{"formula": "MoSSe", "sg": "Cm", "case": "+1.5% equibiaxial strain in (100)", "xc": "rVV10", "min. optical phonon freq. at Γ (imag. as negative) [cm-1]": 111.9}
{"formula": "GaInZn3O6", "sg": "R3m", "case": "Fe on the Zn site, on the 3a site, fractional coordinates 0, 0, 0.12", "xc": "r2SCAN with HSE06 band edges", "remark": "further charges may be stable", "number of singly occupied orbitals in the +2 charge state": 4, "number of singly occupied orbitals in the +1 charge state": 5}
{"formula": "ZnHf2N(10-11) surface", "sg": "P63/mmc", "xc": "r2SCAN", "specific surface energy [J/m^2]": 1.76}
{"formula": "Al2GaBiSe6", "sg": "C2/c", "xc": "r2SCAN+rVV10", "mean atomic volume [A^3/atom]": 28.3}
{"formula": "ZrTiGaC", "sg": "Pm", "case": "1 + 1 superlattice", "xc": "SG4", "remark": "doubtful: it includes the strain energy of another functional's geometry", "formation energy from the elements [eV per atom]": -0.78}
{"formula": "Sc6MgB8N3", "sg": "P-3m1", "case": "spin-orbit: if heavy", "xc": "r2SCAN", "electrical resistivity due to phonon scattering at room temperature in the direction of highest conductivity (r²SCAN plus any spin-orbit coupling correction) [μΩ-cm]": 12.58, "maximum-to-minimum directional resistivity ratio from r2SCAN with any spin-orbit coupling correction": 6.19, "phonon-limited resistivity at 77 K from the Ziman formula (r2SCAN, including any spin-orbit correction) [μΩ-cm]": 0.49, "phonon-limited (1/ρ)(dρ/dT) at room temperature [% per K]": 0.551, "electron transport relaxation time τtr at room temperature (Drude model, r2SCAN, incl. any SOC correction) [fs]": 23.2, "r²SCAN intraband plasma frequency with spin-orbit coupling correction, if any [eV]": 3.48}
{"formula": "Sr2GaNbO6", "sg": "I4/m", "case": "Ga on Sr's site", "xc": "r2SCAN with HSE06 band edges", "trap level Et − Ev (1+/1-) [eV]": 3.04, "trap depth Ec − Et (1+/1-) [eV]": 1.92}
{"formula": "IrRhCr4", "sg": "F-43m", "xc": "r2SCAN", "mean atomic volume [A^3/atom]": 12.1}
{"formula": "Cr2C", "sg": "Pbcn", "xc": "PBEsol+DMFT at 600 K with a fixed double counting, paramagnetic", "DMFT bandgap Eg in the PM phase [eV]": 0.0, "DMFT mass enhancement": 1.53, "Sommerfeld coefficient γ per formula unit from DMFT [mJ/(mol K²)]": 13.0, "largest DMFT instantaneous on-site magnetic moment (z component) [Bohr magnetons]": 2.05, "maximum persistent local magnetic moment along one axis in the paramagnetic state (DMFT) [Bohr magnetons]": 0.48}
{"formula": "InMn2W", "sg": "P4/mmm", "xc": "PBEsol", "cell parameter a [angstrom]": 3.028, "unit-cell parameter c [angstrom]": 6.114, "ρ_calc [g/cm³]": 12.10, "average nearest-neighbour interatomic distance [angstrom]": 2.585}
{"formula": "double perovskite RuCoLa2O6", "xc": "r2SCAN+U", "mh* (∥ b) [m0]": 2.1, "a-axis hole effective mass [m0]": 4.9}
{"formula": "orthorhombic AlYO3", "case": "vacant O site, Wyck. 4c, x/a = 0.48, y/b = 0.25, z/c = 0.58", "xc": "HSE06", "remark": "further charges may be stable", "trap level Et − Ev (1-/2-) [eV]": 6.79, "trap depth Ec − Et (1-/2-) [eV]": 0.64}
{"formula": "C42H30N2O2", "sg": "P-1", "xc": "r2SCAN+rVV10", "mean atomic volume [A^3/atom]": 9.3}
{"formula": "RhSrCsO3", "sg": "C2/m", "xc": "r2SCAN", "density of states at the Fermi level [per eV per atom]": 0.30}
{"formula": "Ti3SiO", "sg": "Cmcm", "xc": "r2SCAN", "room-temperature resistivity [μΩ-cm]": 30.0}
{"formula": "NbSbP2O10", "sg": "P4mm", "case": "+0.8% equibiaxial strain in (001)", "xc": "PBEsol", "remark": "doubtful", "εs": 12.8}